* MgIn2HfO6 (space group R-3), -0.5% uniaxial strain along [1-100]: optB88-vdW (remark: doubtful) hole mass (harmonic mean over directions) 1.642 m_e
* K3Bi3NpS8 (space group R-3m): r²SCAN+rVV10 shifted to the HSE06 gap refractive index at 589 nm (across c) 2.75, refractive index at 589 nm (along c) 2.42
* Cu2CdGeTe3Se (space group Cm), holes: HSE06+SOC highest power factor over relaxation time (300 K) 4.8 ×10¹⁰ W/(m K² s), highest power factor over relaxation time (600 K) 17 ×10¹⁰ W/(m K² s), highest power factor over relaxation time (900 K) 37 ×10¹⁰ W/(m K² s)
* In2Pa2S5 (space group Cmce): r²SCAN+rVV10 electrons per atom (filled shells, S 3p) 4.4, band centre from the Fermi level (filled shells, S 3p) -3.93 eV
* MgZn2BeO4 (space group I-42m), negative charge carriers (e⁻): r²SCAN+SOC Seebeck coefficient at 600 K (doping 1e+18 per cm³) -440 μV/K, Seebeck coefficient at 600 K (doping 1e+19 per cm³) -247 μV/K, Seebeck coefficient at 600 K (doping 1e+20 per cm³) -90 μV/K
* Tl2Hg2UI6 (space group C2/m): r²SCAN+rVV10 shifted to the HSE06 gap calculated onset above band gap 0.23 eV, onset of direct absorption at 10 per μm 2.33 eV, direct absorption at 589 nm 0.63 per μm, efficiency of an ideal solar cell 0.5 μm thick by direct absorption 19.8 %
* V3Si(100)/TiTe2(0001), fit 2: r²SCAN+rVV10 work of separation 1.82 J/m², shortest distance across 2.56 Å, contact potential -1.37 eV
* amorphous SrTiO3, interstitial Ag, mean over sites: HSE06 hybrid DFT (remark: this method failed its lab check; a learned potential made the glass) transition level above valence band (0/-1) 3.94 eV, transition level below conduction band (0/-1) 0.86 eV, transition level above valence band (+1/-1) 3.95 eV, transition level below conduction band (+1/-1) 0.86 eV